First-principles data

Al4FeLa in P21/m, monoclinic / DFT-r2SCAN / volume 18.8 Å³/atom